DFT results

## orthorhombic CaTiO3 (No. 62)
r2SCAN meta-GGA results
calculated Kane parameter Ep for the transition across the lowest direct bandgap: 0.55 eV

## Ag2In2SeS3 (C2), gap: HSE06, wavelength: 589, thickness: 500
r2SCAN meta-GGA results
calculated Kane parameter Ep for the transition across the lowest direct bandgap: 1.86 eV